Simulation summary

trigonal Al2Nb4CN in #164 was studied in r2SCAN meta-GGA, where its EFG tensor eigenvalue Vzz for N equals -0.71 ×10²¹ V/m², its asymmetry parameter η of the N EFG tensor equals 0.00, its abs(CQ) for N equals 0.348 MHz and its N NQR frequency ν_NQR (highest line) equals 0.261 MHz.

Within r2SCAN meta-GGA, tetragonal IrMnLaSi2 in #119 is found to have an EFG tensor eigenvalue Vzz for La of -5.38 ×10²¹ V/m², an asymmetry parameter η of the La EFG tensor of 0.37, an abs(CQ) for La of 26.8 MHz, a La NQR frequency ν_NQR (highest line) of 5.66 MHz and an EFG tensor eigenvalue Vzz for Mn of 0.94 ×10²¹ V/m².

Within r2SCAN+rVV10, triclinic C16H36N4NiO4P2S4 in #2 is found to have an EFG tensor eigenvalue Vzz for Ni of -17.8 ×10²¹ V/m², an asymmetry parameter η of the Ni EFG tensor of 0.11, an abs(CQ) for Ni of 69.9 MHz, a Ni NQR frequency ν_NQR (highest line) of 35.0 MHz, an EFG tensor eigenvalue Vzz for P of -3.52 ×10²¹ V/m² and an asymmetry parameter η of the P EFG tensor of 0.93.

Within r2SCAN meta-GGA, CaFe2Al9 in P6/mmm is found to have an EFG tensor eigenvalue Vzz for Ca of -0.93 ×10²¹ V/m², an asymmetry parameter η of the Ca EFG tensor of 0.00, an abs(CQ) for Ca of 0.922 MHz, a Ca NQR frequency ν_NQR (highest line) of 0.198 MHz, an EFG tensor eigenvalue Vzz for Fe of 6.97 ×10²¹ V/m² and an asymmetry parameter η of the Fe EFG tensor of 0.00.

orthorhombic Ag2NO3Br in #62 was studied in r2SCAN meta-GGA, where its EFG tensor eigenvalue Vzz for N equals -1.08 ×10²¹ V/m², its asymmetry parameter η of the N EFG tensor equals 0.11, its abs(CQ) for N equals 0.535 MHz, its N NQR frequency ν_NQR (highest line) equals 0.415 MHz, its EFG tensor eigenvalue Vzz for Br equals 4.35 ×10²¹ V/m² and its asymmetry parameter η of the Br EFG tensor equals 0.86.

monoclinic IrSr2BaO6 in #14 was studied in r2SCAN meta-GGA, where its EFG tensor eigenvalue Vzz for Ba equals -14.7 ×10²¹ V/m², its asymmetry parameter η of the Ba EFG tensor equals 0.28, its abs(CQ) for Ba equals 84.2 MHz, its Ba NQR frequency ν_NQR (highest line) equals 42.6 MHz, its EFG tensor eigenvalue Vzz for Sr equals -6.27 ×10²¹ V/m² and its asymmetry parameter η of the Sr EFG tensor equals 0.94.

Within r2SCAN+rVV10, orthorhombic SnAgLiCl4 in #74 is found to have an EFG tensor eigenvalue Vzz for Li of -0.047 ×10²¹ V/m², an asymmetry parameter η of the Li EFG tensor of 0.40, an abs(CQ) for Li of 0.046 MHz, a Li NQR frequency ν_NQR (highest line) of 0.023 MHz, an EFG tensor eigenvalue Vzz for Ag of 3.44 ×10²¹ V/m² and an asymmetry parameter η of the Ag EFG tensor of 0.25.

orthorhombic MnAgLa2Se5 in #63 was studied in r2SCAN meta-GGA, where its EFG tensor eigenvalue Vzz for Mn equals 1.98 ×10²¹ V/m², its asymmetry parameter η of the Mn EFG tensor equals 0.87, its abs(CQ) for Mn equals 15.8 MHz and its Mn NQR frequency ν_NQR (highest line) equals 4.27 MHz.